Crystal	Symmetry	Theory	Result
CdCN₂	R3̄m	r2SCAN+rVV10	elongation ratio of the Wulff shape 1.68; Wulff shape flatness 1; Wulff area ratio A_{hkl}/A_total for the dominant form 97 %; area-weighted mean surface energy from the Wulff construction 0.57 J m⁻²; E_form (5 nm NP) 0.020 eV/atom; equilibrium crystal shape (ECS) sphericity Ψ 0.78
tetragonal W₅Si₃	-	DFT-r2SCAN	elongation ratio of the Wulff shape 1; Wulff shape flatness 1.07; Wulff area ratio A_{hkl}/A_total for the dominant form 33.2 %; area-weighted mean surface energy from the Wulff construction 2.40 J m⁻²; E_form (5 nm NP) 0.109 eV/atom; equilibrium crystal shape (ECS) sphericity Ψ 0.96
La₃BO₃N₂	Pnma	DFT-r2SCAN	elongation ratio of the Wulff shape 1.24; Wulff shape flatness 1.206; Wulff area ratio A_{hkl}/A_total for the dominant form 26 %; area-weighted mean surface energy from the Wulff construction 1.03 J m⁻²; E_form (5 nm NP) -2.613 eV/atom; equilibrium crystal shape (ECS) sphericity Ψ 0.93
LaYAl₂O₆	P2₁/m	DFT-r2SCAN	elongation ratio of the Wulff shape 1.11; Wulff shape flatness 1.08; Wulff area ratio A_{hkl}/A_total for the dominant form 31 %; area-weighted mean surface energy from the Wulff construction 1.57 J m⁻²; E_form (5 nm NP) -3.466 eV/atom; equilibrium crystal shape (ECS) sphericity Ψ 0.93
RbTa7Mo2N10	Amm2	r2SCAN+rVV10	elongation ratio of the Wulff shape 1.14; Wulff shape flatness 19.13; Wulff area ratio A_{hkl}/A_total for the dominant form 92 %; area-weighted mean surface energy from the Wulff construction 0.33 J m⁻²; equilibrium crystal shape (ECS) sphericity Ψ 0.29
Y₄HfN₅	Immm	DFT-r2SCAN	elongation ratio of the Wulff shape 1.01; Wulff shape flatness 1.03; area-weighted mean surface energy from the Wulff construction 1.20 J m⁻²; E_form (5 nm NP) -1.804 eV/atom; equilibrium crystal shape (ECS) sphericity Ψ 0.81